Calculated properties

r²SCAN+rVV10 gives CuAlP2Se6 (space group R3) a r.m.s. amplitude of thermal vibration of Se along the c-axis at T = 298 K of 0.142 Å and a square root of the mean-square displacement (MSD) of Se along an axis normal to c at 298 K of 0.102 Å.
DFT-r2SCAN gives CuRu2O6 (space group P42/mnm) a r.m.s. amplitude of thermal vibration of Cu along the c-axis at T = 298 K of 0.057 Å, a square root of the mean-square displacement (MSD) of Cu along an axis normal to c at 298 K of 0.067 Å, a r.m.s. amplitude of thermal vibration of Ru along the c-axis at T = 298 K of 0.050 Å, a square root of the mean-square displacement (MSD) of Ru along an axis normal to c at 298 K of 0.056 Å, a r.m.s. amplitude of thermal vibration of O along the c-axis at T = 298 K of 0.071 Å and a square root of the mean-square displacement (MSD) of O along an axis normal to c at 298 K of 0.080 Å.